At the r2SCAN meta-GGA level, HgBeO2 [I-42d, no. 122] shows a m_e* (DOS) of 0.28 mₑ, an effective density of states in the conduction band at 300 K of 3.8e+18 per cm³, an energy of the next conduction band above the lowest one of 4.80 eV, a m_h of 2.2 mₑ, a density of states effective mass of holes of 6.5 mₑ and a VB effective density of states at 300 K of 4.2e+20 per cm³.

At the r2SCAN meta-GGA level, Pr3Ni [Pnma] shows a stiffness coefficient c11 of 72.1 GPa, a stiffness coefficient c12 of 19.3 GPa, a stiffness coefficient c13 of 30.1 GPa, a stiffness coefficient c22 of 53.9 GPa, a stiffness coefficient c23 of 31.1 GPa and a stiffness coefficient c33 of 60.1 GPa.

According to r2SCAN meta-GGA, Sr2Pt4BiSb3 [P-4m2, no. 115] has a calculated E_g (with SOC) of 0.00 eV.

At the r2SCAN meta-GGA level, Ra6ThO8 [Fm-3m] shows an E_f of -2.85 eV per atom.

According to r2SCAN meta-GGA, Cs2InGaSe4 [C2, no. 5] has an average distance from In to its 4 nearest neighbors of 2.592 angstrom and an average distance from Ga to its 4 nearest neighbors of 2.435 angstrom.

At the r2SCAN meta-GGA level, AuIn8Sn2 [C2/m, no. 12] shows an optical absorption per unit volume of a small spherical particle in water between 400 and 700 nm of 5.8 μm²/μm³ and an optical absorption per unit volume of a small spherical particle in water between 700 and 1350 nm of 1.6 μm²/μm³.

At the rVV10 level, WMo2S4Te2 [Cm, no. 8] shows a lattice parameter along the a axis of 13.40 angstrom, a cell parameter along the b axis of 3.339 angstrom, a c-axis length of 10.28 angstrom, a density of 6.603 g/cc, a mean NN distance of 2.502 angstrom and a conventional unit cell angle β of 123.9 °.

According to r2SCAN meta-GGA, MgFeGe [P4/nmm, no. 129] has a nearest-neighbour bond length d(Fe–Ge) of 2.51 angstrom and a nearest-neighbour bond length d(Mg–Ge) of 2.75 angstrom.

At the r2SCAN+rVV10 level, a F-43m TiPtSn(110)/P2_13 iron monosilicide (110) stack shows a work of separation of 4.18 J m-2, a shortest interatomic distance across the interface of 2.32 angstrom and an interfacial dipole of -1.11 eV.

According to r2SCAN shifted to the HSE06 gap, CaZnOSe [Pca2_1, no. 29] has a n (E ∥ a, λ = 589 nm) of 2.28, an index of refraction along b at a wavelength of 589 nm of 2.23 and a c-axis refractive index at 589 nm of 2.34.

According to r2SCAN meta-GGA, SmAgO2 [R-3m, no. 166] (remark: 4f levels left out) has a calculated min. direct gap of 3.43 eV.

According to HSE06 hybrid DFT, a complex of lithium substituting for gallium and germanium substituting for gallium in GaN has a binding energy of the complex (positive = bound) for Ge_Ga[1+] + Li_Ga[0] → (Ge_Ga-Li_Ga)[1+] of 0.30 eV, a binding energy of the complex (positive = bound) for Ge_Ga[1+] + Li_Ga[1−] → (Ge_Ga-Li_Ga)[0] of 0.66 eV and a binding energy of the complex (positive = bound) for Ge_Ga[1+] + Li_Ga[2−] → (Ge_Ga-Li_Ga)[1−] of 1.03 eV.

At the r2SCAN meta-GGA level, Mg5CuGa4 [P4/mmm, no. 123] shows an ε_2^inter(3 eV) of 9.4 and an ε_2^inter(5 eV) of 3.0.

According to r2SCAN+rVV10, TaNb2WTe8 [Imm2, no. 44] has a tantalum electric field gradient (V_zz) of -20.4 ×10²¹ V/m², a Ta quadrupolar asymmetry parameter η_Q of 0.24, an abs(C_Q) for Ta of 1562 MHz, a position of the highest-frequency peak in the tantalum NQR spectrum of 333 MHz, a niobium electric field gradient (V_zz) of -7.73 ×10²¹ V/m² and a Nb quadrupolar asymmetry parameter η_Q of 0.15.

According to r2SCAN meta-GGA, Pd2Pt7 [P-31m] has a J_s of 0.11 T and a spin polarization at the Fermi level of -15 %.

At the r2SCAN+U level, Ag2Co2F7 [I4_1/amd, no. 141] shows a d ln M/d ln V of 0.01 and a modulus of hydrostatic compression of 93.2 GPa.

According to r2SCAN meta-GGA, Zr8Co2Ni [C2/m, no. 12] has a maximum integrated spin magnetization within an atomic sphere of 0.45 μ_B.

At the r2SCAN with HSE06 band edges level, a lithium interstitial in ferroelectric LiNbO3 (in the growth that favours it most) (remark: further charges may be stable) shows a defect formation enthalpy with the Fermi energy at midgap of -0.65 eV.

According to r2SCAN+rVV10, amorphous Zr59Y31Ta10 oxide (remark: a learned potential made the glass) has a density of 5.77 g/cc.

According to DFT (PBEsol), Co2Cu2Al [I4/mmm, no. 139] has a mean atomic volume of 11.1 Å³ per atom.

At the r2SCAN meta-GGA level, L12 TaCo3 (+0.75% biaxial strain in the (001) plane) shows a lowest zone-centre optic mode frequency (negative when imaginary) of 172.6 cm⁻¹.

According to r2SCAN meta-GGA, Y4NiCu3 [Pm, no. 6] has a hyperbolic window width of 0.00 eV and an average interband contribution to Im(ε) in the 800–2500 nm range of 43.

At the r2SCAN meta-GGA level, ErTi2Ga4 [I4/mmm, no. 139] shows a B_0 of 105 GPa.

At the r2SCAN+rVV10 with HSE06 band edges level, Fm-3m SrO(100) on P42/nmc HfO2(001) shows a valence-band offset (SrO minus HfO2) of 2.46 eV and a conduction-band offset (SrO minus HfO2) of 0.928 eV.